Formula & Symmetry & Method & Result \\
\hline
θ-tantalum nitride & - & SCAN & unit-cell volume 21.36 Å³; number of formula units Z 1; volume per atom 10.68 Å³ \\
Ga$_{2}$Nb$_{3}$W$_{3}$ & R32 & r2SCAN meta-GGA & unit cell volume (hexagonal axes, Z = 3) 389.2 Å³ \\
BrLi$_{2}$NbSe$_{2}$ & P6$_{3}$/mmc & HSE06+D3 & unit cell volume 205.1 Å³; number of atoms in the cell 12 \\
SrZnCdF6 & P312 & CHGNet 0.3.0 (machine-learned potential) & conventional cell volume (9 atoms) 145.0 Å³ \\
Cr$_{3}$GaO$_{6}$ & Pna2$_{1}$ & HSE06 hybrid DFT & unit cell volume (40 atoms) 402.8 Å³; volume per atom 10.07 Å³ \\
Fe$_{2}$La$_{3}$Mn$_{2}$Si$_{4}$ & I$\bar{4}$m2 & r2SCAN meta-GGA & unit cell volume (22 atoms) 437.1 Å³ \\
KNa$_{2}$O$_{4}$Sb & I$\bar{4}$2m & DFT-LDA & conventional cell volume (16 atoms) 245.2 Å³ \\
Ge$_{2}$Pd & Fm$\bar{3}$m & r2SCAN meta-GGA & volume of the conventional unit cell (12 atoms) 217.4 Å³ \\